Calculated properties

formula & space group & functional & result \\
\hline
Pt$_3$Cu$_3$Ga$_2$ & #47 & BEEF-vdW & conventional cell volume 114.4 Å³; number of formula units Z 1; volume per atom 14.30 Å³ \\
Mg$_3$N$_2$ & #167 & r2SCAN+D4 & volume of the conventional unit cell (hexagonal axes) 355.7 Å³; number of formula units Z 6 \\
La$_2$SeSCl$_2$ & #31 & SevenNet-l3i5 (machine-learned potential) & unit cell volume 298.1 Å³; number of atoms in the cell 12; volume per atom 24.84 Å³ \\
Fe$_2$O$_3$ & #12 & r²SCAN & cell volume V 408.6 Å³; number of atoms in the cell 30; volume per atom 13.62 Å³ \\
Mn$_2$SnSe$_4$ & #121 & LDA & unit cell volume 330.7 Å³; number of atoms in the cell 14 \\
PrThRh$_2$ & #38 & r²SCAN & unit cell volume (Z = 2) 184.4 Å³ \\
V$_2$Cu$_3$Zn & #123 & r2SCAN+rVV10 & unit cell volume 73.33 Å³; number of atoms in the cell 6 \\
InAl$_4$N$_2$P$_3$ & #8 & PBEsol & volume of the conventional unit cell (Z = 2) 343.5 Å³ \\